First-principles data

LiCu3AgZn4 (Imm2); hybrid DFT (HSE06); volume of the unit cell (Z = 2): 249.5 Å³; volume per atom: 13.86 Å³
NaSrRhF₆ (P312); hybrid DFT (HSE06); cell volume V (Z = 1): 137.5 Å³
Sr2Au2PAs (P-6m2); DFT (r2SCAN); cell volume V: 144.1 Å³; number of atoms in the cell: 6; volume per atom: 24.01 Å³
CsCo<sub>2</sub>InCl<sub>8</sub> (R-3); r²SCAN+U+rVV10; unit cell volume (hexagonal axes): 940.3 Å³; number of formula units Z: 3; volume per atom: 26.12 Å³
niobium (Nb); DFT (PBE); cell volume: 36.27 Å³; number of atoms in the cell: 2; volume per atom: 18.14 Å³
B<sub>4</sub>N<sub>2</sub>PAs (R3m); hybrid DFT (HSE06); unit cell volume (hexagonal axes, 24 atoms): 218.9 Å³; volume per atom: 9.120 Å³
CaTl2SiSe4 (I-42m); DFT (r2SCAN); unit cell volume: 452.9 Å³; number of atoms in the cell: 16
Ti<sub>2</sub>CoPtSi<sub>2</sub> (R3m); hybrid DFT (HSE06); volume of the conventional unit cell (hexagonal axes, Z = 3): 281.3 Å³
aluminum iodide (AlI<sub>3</sub>) (Imm2); r²SCAN+rVV10; conventional cell volume: 320.2 Å³; number of formula units Z: 2
MgPb (R-3m); DFT (PBEsol); cell volume V (hexagonal axes, Z = 3): 153.8 Å³
NaLiRa<sub>2</sub>Ag<sub>2</sub>As<sub>4</sub> (C222); PET-MAD-S 1.6 (machine-learned potential); conventional cell volume: 495.3 Å³; number of formula units Z: 2; volume per atom: 24.77 Å³
Bi<sub>4</sub>SSe<sub>3</sub>Te<sub>2</sub> (R3m); MACE-MPA-0+D3(BJ) (machine-learned potential); unit cell volume (hexagonal axes): 889.9 Å³; number of formula units Z: 3